DFT results

Within r²SCAN, orthorhombic Cu4 Te4 Ti1 in #38 is found to have a unit cell volume of 429.3 Å³, a number of atoms in the cell of 18 and a volume per atom of 23.85 Å³.
Within PBEsol, orthorhombic As1 Bi1 Te1 in #62 is found to have a unit cell volume of 339.0 Å³, a number of formula units Z of 4 and a volume per atom of 28.25 Å³.
Within r²SCAN+rVV10, SiTe2 in P21/c is found to have a unit cell volume (12 atoms) of 404.3 Å³.
Within r²SCAN+D3(BJ)+SOC, monoclinic Al5 Ga2 N7 in #12 is found to have a unit cell volume (Z = 2) of 237.4 Å³ and a volume per atom of 8.477 Å³.
rhombohedral Li5 Sn2 in #166 was studied in PW91, where its unit cell volume (hexagonal axes) equals 384.1 Å³ and its number of atoms in the cell equals 21.
Cs2Cd2SnTe4 in C2/m was studied in PBEsol, where its unit cell volume equals 662.6 Å³ and its number of formula units Z equals 2.
Within PBEsol, orthorhombic Mo5 Ta1 Ti1 in #42 is found to have a unit cell volume (28 atoms) of 437.8 Å³.
tetragonal Cd2 Hg1 S2 Te1 in #119 was studied in PBEsol, where its unit cell volume equals 335.8 Å³ and its number of formula units Z equals 2.